r2SCAN+rVV10 gives tetragonal CsYSe4 [P4/nbm, tetragonal] (temperature: 600 K) a median speed (heat carriers along the worst direction) of 1.5 km/s and a median lifetime (heat carriers along the worst direction) of 8.7 ps. r²SCAN gives tetragonal Ti2FeRu [P4/mmm, tetragonal] a nearest neighbours (Ti–Fe) of 2.59 Å and a nearest neighbours (Ti–Ru) of 2.64 Å. r2SCAN+rVV10 gives orthorhombic HfBi2 [Pnnm, orthorhombic] a mean linear thermal expansion at 300 K in the full quasi-harmonic approximation by r2SCAN of 12.0 10⁻⁶/K, a share of the positive part of the expansion at 300 K that modes with a negative Grüneisen parameter cancel, by r2SCAN of 0.00 % and an adiabatic warming under pressure at 300 K by r2SCAN with dispersion forces of 6.49 K/GPa. r2SCAN+rVV10 gives CsK2LaCl6 [R3] a field gradient Vzz (Cs) of 5.07 ×10²¹ V/m², a field gradient's asymmetry (Cs) of 0.00, a quadrupole coupling size (Cs) of 0.420 MHz, a highest NQR line (Cs) of 0.090 MHz, a field gradient Vzz (La) of 0.21 ×10²¹ V/m² and a field gradient's asymmetry (La) of 0.00. r2SCAN+U+rVV10 gives RbIn2CrBr6 [P21/c] a site moments (Cr) of 2.92 μB. r²SCAN gives hexagonal TaCo3 [P63/mmc, hexagonal] a density of 12.72 g/cm³, a mean distance to the nearest neighbour of 2.456 Å, a lattice constant a of 5.117 Å, a lattice constant c of 4.117 Å and a shortest distance from Co to another atom of 2.421 Å. Experiment gives TaCo3 (α, Cu3Au type, Pm-3m) a density of 12.25 g/cm³ (X-ray density, metastable phase, X-ray diffraction). r2SCAN+rVV10 predicts that triclinic C12H13CsO9 [P-1, triclinic] has a hole mass (along [101]) of 8.8 m_e and a hole mass (at 16° from the normal to the ac plane) of 18 m_e. r²SCAN gives tetragonal Sr2MgCu3Sn4 [P-4m2, tetragonal] an electrons per atom (filled shells, Cu 3d) of 9.8, a band centre from the Fermi level (filled shells, Cu 3d) of -3.03 eV, an electrons per atom (filled shells, Sn 5s) of 1.6, a band centre from the Fermi level (filled shells, Sn 5s) of -7.29 eV, an electrons per atom (filled shells, Sn 5p) of 3.5 and a band centre from the Fermi level (filled shells, Sn 5p) of -2.38 eV. WC predicts that orthorhombic Sr3ZrTi2O9 [Cmmm, orthorhombic] (at 6 GPa) has a mean electron effective mass of 0.56 m_e. r2SCAN with HSE06 band edges gives the CdCu–amorphous HfO2 interface (remark: a learned potential made the glass; doubtful) a hole barrier of 3.999 eV. r2SCAN+SOC gives valence-band holes in orthorhombic BaBe2(BO3)2 [Fddd, orthorhombic] a Seebeck coefficient at 600 K (doping 1e+18 per cm³) of 767 μV/K, a Seebeck coefficient at 600 K (doping 1e+19 per cm³) of 569 μV/K, a Seebeck coefficient at 600 K (doping 1e+20 per cm³) of 372 μV/K and a Seebeck coefficient at 600 K (doping 1e+21 per cm³) of 187 μV/K. r2SCAN+rVV10 gives triclinic CH2N6O2 [P-1, triclinic] a formation energy of 0.07 eV/atom. r²SCAN gives monoclinic SrPb(OH)2Br2 [Cm, monoclinic] a mean Bader basin volume (Sr) of 18.2 Å³, a mean Bader basin volume (Pb) of 24.2 Å³, a mean Bader basin volume (O) of 16.3 Å³, a mean Bader basin volume (H) of 3.0 Å³ and a mean Bader basin volume (Br) of 37.7 Å³. r²SCAN predicts that hexagonal V4SnGeN2 [P-6m2, hexagonal] has an interband ε2 (3 eV) of 14 and an interband ε2 (5 eV) of 10. r2SCAN+U predicts that orthorhombic MnHfSb2O8 [Cmmm, orthorhombic] (temperature: 600 K) has a frequency below which heat is carried in 100 nm grains (50%) of 97 cm-1 and a frequency below which heat is carried in 100 nm grains (90%) of 293 cm-1. MACE-MPA-0 (machine-learned potential) gives Mo substituting for P in Ag3PSe4 [P-43n] (1 in 4) a substitution energy of -0.33 eV. HSE predicts that orthorhombic Ru2NiAl3 [Cmmm, orthorhombic] (using the Ru2PtAl3 cell parameters) has a density of states within about 0.2 eV of the Fermi level of 0.178 states/eV per atom. HSE06+SOC gives HfGeTe4 [Cmc21] a undoped Seebeck coefficient (c, 300 K) of 314 μV/K, a undoped Seebeck coefficient (c, 600 K) of 171 μV/K and a undoped Seebeck coefficient (c, 900 K) of 112 μV/K. r²SCAN gives Ag6Zn3Al2 [R-3m] a reflectance (450 nm) of 73 %, a reflectance (550 nm) of 75 %, a reflectance (633 nm) of 75 % and a reflectance (650 nm) of 77 %. HSE gives an interstitial Mo atom (Mo_i) in monoclinic ZrO2 (remark: further charges may be stable) a transition level above valence band (+6/+5) of 0.48 eV, a transition level below conduction band (+6/+5) of 4.78 eV, a transition level above valence band (+5/+4) of 1.53 eV, a transition level below conduction band (+5/+4) of 3.73 eV, a transition level above valence band (+4/+3) of 2.00 eV and a transition level below conduction band (+4/+3) of 3.25 eV. r2SCAN+rVV10 with HSE06 band edges predicts that tetragonal Ba2CaWO6 (112) on a rhombohedral BaTiO3 (11-20) substrate has a valence offset (film less substrate) of -0.21 eV and a conduction offset (film less substrate) of 0.37 eV. r²SCAN predicts that orthorhombic PdPt3Ga [Cmcm, orthorhombic] has a colour CIELAB (L*) of 83, a colour CIELAB (a*) of 0.00, a colour CIELAB (b*) of 3 and a colour CIELAB (C*) of 3. r²SCAN gives hexagonal Mn3Ga (temperature: 600 K) (remark: metallic, and in good metals electrons carry most of the heat; the lattice part leaves out scattering by electrons, so may be too high) a lattice thermal conductivity of 5.8 W/(m K), an isotopically pure lattice thermal conductivity of 5.8 W/(m K), a lattice thermal conductivity in 100 nm grains of 5.2 W/(m K), a lattice thermal diffusivity of 2.1 mm²/s, an isochoric heat capacity of 2.81 MJ/(m³ K) and a heat capacity weighted anharmonic linewidth percent of frequency of 1.7. r2SCANh gives BiGa7Al24N32 [Cm] a net magnetic moment of 0.00 μB/atom. r²SCAN predicts that monoclinic La3CoGa [C2/m, monoclinic] has a states at the Fermi level per eV per atom of its element (La 5d) of 0.68, a states at the Fermi level per eV per atom of its element (La 4f) of 0.083, a states at the Fermi level per eV per atom of its element (Co 3d) of 0.40, a states at the Fermi level per eV per atom of its element (Ga 4s) of 0.031 and a states at the Fermi level per eV per atom of its element (Ga 4p) of 0.38. r2SCAN+rVV10 predicts that tetragonal AgZn2GaTe4 [I-42m, tetragonal] has a bulk modulus of 51 GPa. r2SCAN+rVV10 predicts that monoclinic K4OSe [P21/c, monoclinic] has a nearest neighbours (K–O) of 2.49 Å and a nearest neighbours (K–Se) of 3.12 Å. r²SCAN predicts that hexagonal CeRhIn [P-62m, hexagonal] (biaxially strained by +1.5% in the (0001) plane, cell otherwise fixed) has a density of states within about 0.2 eV of the Fermi level of 1.375 states/eV per atom, an energy relative to the unstrained cell of 5.894 meV/atom and a mean in-plane stress, positive in tension of 3.227 GPa. r2SCAN+rVV10 shifted to the HSE06 gap gives TbSb3S6 [P21/m] (remark: 4f levels left out) a calculated onset above band gap of 0.48 eV, an onset of direct absorption at 10 per μm of 2.61 eV, a direct absorption at 589 nm of 1.7 per μm and an efficiency of an ideal solar cell 0.5 μm thick by direct absorption of 19.4 %. r²SCAN predicts that a monoclinic Ti2Ta2C3(100) slab [C2/m, monoclinic] (top layer C, then Ta) has a work function of 5.58 eV. r²SCAN gives tetragonal Ta2CrPt9 [P4/mmm, tetragonal] a log moment slope with log volume of 0.09 and a hydrostatic bulk modulus of 254 GPa. r2SCAN+rVV10 predicts that a monoclinic BiBO3(010) slab [P21/c, monoclinic] (against: water) (remark: about 1.0 eV less on a face of like energy) has a surface semilocal ionisation energy of 6.03 eV and a surface semilocal electron affinity of 2.34 eV.